First-principles data

Compound & Space group & System & measured & Theory & Remark & Result \\
\hline
NaGeTaO5 & C2/c, no. 15 & electrons & - & HSE06 with spin–orbit coupling & - & peak thermoelectric power factor per relaxation time at 300 K for a thermopower magnitude of 100 μV/K or more 3.7 ×10¹⁰ W/(m K² s); peak thermoelectric power factor per relaxation time at 600 K for a thermopower magnitude of 100 μV/K or more 13 ×10¹⁰ W/(m K² s) \\
Tl3CeY2S6 & C2/m, no. 12 & - & - & r2SCAN+rVV10 & - & Js 0.037 T \\
PbTm2Se4 & Pnma & - & density = 7.594 g/cm³ (orthorhombic, calculated from X-ray cell) & r2SCAN+rVV10 & 4f levels left out & hull distance 7 meV atom⁻¹; ρ_calc 7.70 g/cc; energy of formation including the spin-orbit interaction -1.708 eV atom⁻¹ \\
MnRu2Zn & P4/mmm, no. 123 & - & - & r²SCAN & - & average Bader charge of Mn 0.73 e; average Bader charge of Ru -0.50 e; average Bader charge of Zn 0.27 e \\
Zr2Co2Sn & P4/mbm, no. 127 & uniaxial strain ε = +3% along [001] & - & TPSS & - & electronic density of states near the Fermi level (within about 0.2 eV) 0.892 states/eV per atom \\
NaCdZr2F11 & C2/m, no. 12 & - & - & r²SCAN & - & V/N 15 Å^3/atom \\
GaTaO4 & Cmmm & - & - & HSE & - & computed minimum direct energy gap 3.697 eV; G_Hill 110.9 GPa; modulus of elasticity (Hill average) 284.0 GPa; isotropic Poisson ratio (VRH) 0.280; longitudinal sound speed in the polycrystalline material 6.736 km/s; speed of sound (shear waves, polycrystal) 3.724 km/s \\
Y3Sc3IrGe2 & Amm2 & - & - & r²SCAN & - & ρλ along the worst axis 184 ×10⁻¹⁶ Ω m² \\
NaRuIrP2 & I-4m2 & - & - & r²SCAN & - & formation energy -0.7 eV atom⁻¹ \\
Rb2Hg2PdCl8 & C2/m, no. 12 & - & - & HSE & - & ε_inf 3.24; refractive index 1.80; optical anisotropy Δn 0.167; normal-incidence reflectivity from ε∞ 0.082; optical polarizability 35.6 Å³ per formula unit \\
Rh3Al & I4/mmm & (100) surface, 3.8 Å film & - & r²SCAN & - & avg. NN distance rNN 2.552 angstrom; separation of the film's two opposite outermost atomic planes 1.903 angstrom; shortest interatomic distance 2.551 angstrom \\
P-3m1 MgI2(0001) on P42/mnm SnO2(100), fit 2 & - & - & - & r2SCAN+rVV10 & - & W_sep 0.201 J/m2; shortest film–substrate distance 3.21 angstrom; interface dipole barrier -0.286 eV \\
Zr2VN3 & Immm, no. 71 & uniaxial strain ε = +0.5% along [100] & - & r²SCAN & - & net spin moment 0.3 μB per atom \\
CaCo2O4 & Pnma, no. 62 & - & - & r²SCAN & - & bulk modulus B0 217 GPa \\
MgSc2Ru & P4/mmm & - & - & SCAN & - & V/N 20 Å^3/atom \\
ScRhIrSn & I-4m2, no. 119 & - & - & r²SCAN & - & ρλ along the worst axis 67.7 ×10⁻¹⁶ Ω m² \\